According to r2SCAN+U+rVV10, TiGe6NbMoF24 (P-1) (remark: the magnetic order is undecided) has a net magnetic moment μ of 0.09 μB/atom.
According to r2SCAN+rVV10, SnMo2O7 (P21/c) has a net magnetic moment μ of 0.01 μB/atom.
According to r²SCAN, Ti2Bi (Cmcm) has a net magnetic moment μ of 0.00 μB/atom.
At the r²SCAN level, HoTa3O6 (P6322) (remark: 4f moments left out) shows a net magnetic moment μ of 0.00 μB/atom.
At the r2SCAN+rVV10 level, Bi2MgSnO6 (R3) shows a net magnetic moment μ of 0.00 μB/atom.
At the HSEsol level, LiBiO2 (Pmn21) shows a net magnetic moment μ of 0.00 μB/atom.
At the r²SCAN level, NaSc(CO3)2 (R-3) shows a net magnetic moment μ of 0.00 μB/atom.
According to r2SCAN+U, Na2InCrO4 (P2/m) has a net magnetic moment μ of 0.00 μB/atom.
At the r2SCAN+rVV10 level, Al2AmTe4 (P4/nbm) shows a net magnetic moment μ of 1.00 μB/atom.
According to LAK, TaFe6Cd (P4/mmm) (lattice fixed to that of TaFe6Ga) has a net magnetic moment μ of 1.60 μB/atom.
At the r2SCAN+U level, calcium ferrite-type NaV2O4 shows a net magnetic moment μ of 0.43 μB/atom.
According to r2SCAN+rVV10, Ba40MoGeBi14O16 (I4/mmm) has a net magnetic moment μ of 0.00 μB/atom.
At the r²SCAN level, CeGa2Al2 (I4/mmm) (remark: the magnetic order is undecided) shows a net magnetic moment μ of 0.24 μB/atom.
According to LAK, Na2MnTeO6 (R3) (FM) has a net magnetic moment μ of 0.30 μB/atom.
At the r²SCAN level, Mn2CuSb3 (P-4m2) shows a net magnetic moment μ of 0.00 μB/atom.
According to r²SCAN, TaNi7 (I4/mmm) (lattice fixed to that of TaPd7) has a net magnetic moment μ of 0.34 μB/atom.